Computed values

formula, space group, method, result
spinel CdCr2S4, Fd-3m, r2SCAN+D4, volume of the conventional unit cell (Z = 8) 1075 Å³
CsHgInBr6, No. 149, r2SCAN+D3(BJ)-ATM, volume of the conventional unit cell (9 atoms) 353.5 Å³
C14 Be2Mo, No. 194, DFT (r2SCAN), volume of the conventional unit cell (12 atoms) 124.3 Å³; volume per atom 10.36 Å³
Au2AgCu2In2, No. 12, DFT (r2SCAN), volume of the conventional unit cell (14 atoms) 240.0 Å³
Cd3Sb2Br6, No. 166, vdW-DF3-opt2, "volume of the conventional unit cell (hexagonal axes, 33 atoms) 991.3 Å³; volume per atom 30.04 Å³"
Rb2N2F, No. 12, DFT (PBEsol), volume of the conventional unit cell 210.6 Å³; number of atoms in the cell 10
Li2Zn2PSb, R3m, hybrid DFT (HSE06), volume of the conventional unit cell (hexagonal axes) 333.7 Å³; number of formula units Z 3
Cs2KMoCl6, No. 225, r2SCAN+U+rVV10, volume of the conventional unit cell 1244 Å³; number of formula units Z 4; volume per atom 31.09 Å³
BiScSe3, No. 194, r2SCAN+rVV10, volume of the conventional unit cell (Z = 2) 285.6 Å³
Ca2CuGa3P4, R3m, DFT (r2SCAN), "volume of the conventional unit cell (hexagonal axes, 30 atoms) 604.8 Å³"
Al6SbAsTe4, No. 12, BEEF-vdW, volume of the conventional unit cell 577.2 Å³; number of atoms in the cell 24
Hg2SnSiAs4, Ama2, DFT (PBEsol), volume of the conventional unit cell 847.1 Å³; number of formula units Z 4
Ta4V2Re4O29, No. 155, r2SCAN+rVV10, volume of the conventional unit cell (hexagonal axes) 1537 Å³; number of atoms in the cell 117; volume per atom 13.14 Å³
EuGaF5, P21, r2SCAN+rVV10, volume of the conventional unit cell (14 atoms) 175.3 Å³
ZrO2, No. 12, DFT (PBEsol), volume of the conventional unit cell (18 atoms) 265.0 Å³
TaVPd2Si4, No. 123, PET-MAD-S 1.6 (machine-learned potential), volume of the conventional unit cell 109.8 Å³; number of atoms in the cell 8